We ran GGA-PBE on ordered NiGe0.5Si0.5 [P21/m] and found that its unit-cell volume is 103.9 Å³ and its number of atoms in the cell is 8. We ran r2SCAN+rVV10 on La3Ir2Zn3 [Cmcm] and found that its unit-cell volume (32 atoms) is 714.6 Å³. When In2GaB3N3P3 [P31m] is calculated with r²SCAN, the unit-cell volume is 157.8 Å³ and the number of formula units Z is 1. When zincblende indium phosphide [F-43m] is calculated with GGA-PBEsol, the unit-cell volume (8 atoms) is 203.5 Å³. We ran r2SCAN+U on layered LiCrO2 [R-3m] and found that its unit-cell volume (hexagonal axes) is 104.8 Å³ and its number of formula units Z is 3. When YHfPt2 [P4/mmm] is calculated with DFT-LDA, the unit-cell volume (Z = 1) is 75.18 Å³. When Lu2Hf2O7 [C2/m] is calculated with r²SCAN, the unit-cell volume is 343.2 Å³, the number of formula units Z is 2 and the volume per atom is 15.60 Å³. When Mn2FeCo9 [P4/mmm] is calculated with SevenNet-0 (machine-learned potential), the unit-cell volume (12 atoms) is 130.0 Å³.